Simulation summary

When CuAgF₆ (space group R-3) is calculated with r2SCAN, the bulk modulus K is 32 GPa.
We ran r2SCAN on the neutral germanium vacancy (VGe) in Ni₅GeAs (space group P4/mmm) (periodic cell with 28 atoms) and found that its mean radial displacement of the defect's first coordination shell (positive outward) is -0.035 angstrom and its maximum change in position of a host atom is 0.037 angstrom.